* Y4AsTe3 (space group Cmmm): PET-OMAD-S (machine-learned potential) wavenumber of the lowest-lying optical phonon at the Brillouin zone centre (negative if imaginary) 55.94 cm^-1, average linear CTE at 300 K 7.333 10⁻⁶/K, Grüneisen γ(300 K) 1.035, constant-pressure heat capacity at 300 K 193.84 J/(mol K), S(298.15 K) 312.40 J/(mol K)
* tetragonal CuScOTe (space group P4/nmm): PBEsol wavenumber of the lowest-lying optical phonon at the Brillouin zone centre (negative if imaginary) 61.64 cm^-1, average linear CTE at 300 K 15.02 10⁻⁶/K, linear thermal expansivity normal to the c-axis at 300 K 17.44 10⁻⁶/K, linear expansion coefficient α∥c at 300 K 10.19 10⁻⁶/K, Grüneisen γ(300 K) 1.802, constant-pressure heat capacity at 300 K 91.20 J/(mol K)
* monoclinic Al2GaInN4 (space group Cm): PET-OMAD-S (machine-learned potential) wavenumber of the lowest-lying optical phonon at the Brillouin zone centre (negative if imaginary) 117.8 cm^-1, average linear CTE at 300 K 3.240 10⁻⁶/K, Grüneisen γ(300 K) 0.700, constant-pressure heat capacity at 300 K 138.96 J/(mol K), S(298.15 K) 124.40 J/(mol K)
* tetragonal TaAs (space group I41md): PBEsol wavenumber of the lowest-lying optical phonon at the Brillouin zone centre (negative if imaginary) 125.2 cm^-1, average linear CTE at 300 K 6.009 10⁻⁶/K, Grüneisen γ(300 K) 1.515, constant-pressure heat capacity at 300 K 46.70 J/(mol K), S(298.15 K) 60.22 J/(mol K)